Computed values

With r2SCAN, we obtain for Ti2PdSn [P4/mmm] a calculated energy gap including spin-orbit interaction of 0.00 eV.
With HSE06, we obtain for LaAuSn [P6_3/mmc] a calculated energy gap including spin-orbit interaction of 0.00 eV.
With r2SCAN, we obtain for Sr2NiPt3Ge4 [P-4m2] a calculated energy gap including spin-orbit interaction of 0.00 eV.
Calculations on YbAg2Si2 [I4/mmm] with r2SCAN yield a calculated energy gap including spin-orbit interaction of 0.00 eV.
With HSE06, we obtain for tetragonal dialuminum trisulfide a calculated energy gap including spin-orbit interaction of 2.59 eV. Measurements on Al2S3 (α, P61) find a band gap of 4.1 eV (300 K).
Calculations on NbWB2 [Pmc21] with r2SCAN yield a calculated energy gap including spin-orbit interaction of 0.00 eV.
With r2SCAN+rVV10, we obtain for HfZrBi4 [I422] a calculated energy gap including spin-orbit interaction of 0.00 eV.
Calculations on padmaite (BiPdSe) with r2SCAN yield a calculated energy gap including spin-orbit interaction of 0.00 eV. As measured, it has a band gap of 0 eV (a metal, no gap).
Calculations on Sn3Se4 [C2/m] with HSE06 yield a calculated energy gap including spin-orbit interaction of 0.00 eV.
Calculations on La2ThPaN4 [P2/m] with r2SCAN yield a calculated energy gap including spin-orbit interaction of 0.00 eV.
Calculations on Sr2Rh4Bi3 [Cmce] with r2SCAN yield a calculated energy gap including spin-orbit interaction of 0.00 eV.
With r2SCAN, we obtain for Sm5Ir2 [C2/c] (remark: 4f levels left out) a calculated energy gap including spin-orbit interaction of 0.00 eV.
With r2SCAN, we obtain for Ba2InSn7 [P-4m2] a calculated energy gap including spin-orbit interaction of 0.00 eV.
With HSE06, we obtain for Ag3Sb [Pmm2] a calculated energy gap including spin-orbit interaction of 0.00 eV. When Ag3Sb (phase not stated) is measured, the band gap is 0 eV (metallic, no gap).
With HSE06, we obtain for a configurationally random alloy of Cu0.65Ag0.35GaTe2 [I-42d] a calculated energy gap including spin-orbit interaction of 1.11 eV and a calculated band gap bowing parameter of 0.21 eV.
With r2SCAN, we obtain for HfAu9 [C2/m] a calculated energy gap including spin-orbit interaction of 0.00 eV.
Calculations on MoPt14Zn [P4/mmm] with r2SCAN yield a calculated energy gap including spin-orbit interaction of 0.00 eV.
With r2SCAN, we obtain for Cu6MnTaS8 [P-4m2] a calculated energy gap including spin-orbit interaction of 0.70 eV.
With HSE06, we obtain for ScPd2Sb [I4/mmm] a calculated energy gap including spin-orbit interaction of 0.00 eV.
With HSE06, we obtain for Na4ScIn3S8 [R-3m] a calculated energy gap including spin-orbit interaction of 2.60 eV.
Calculations on a random alloy of CdSn0.233Si0.767P2 [I-42d] with HSE06 yield a calculated energy gap including spin-orbit interaction of 1.97 eV.
With r2SCAN+rVV10, we obtain for ordered Ba0.5Sr1.5Pt [C2/m] a calculated energy gap including spin-orbit interaction of 0.00 eV.
Calculations on SrSnSb2 [I4/mcm] with HSE06 yield a calculated energy gap including spin-orbit interaction of 0.00 eV.
With HSE06, we obtain for K4Y3ScS8 [R-3m] a calculated energy gap including spin-orbit interaction of 3.05 eV.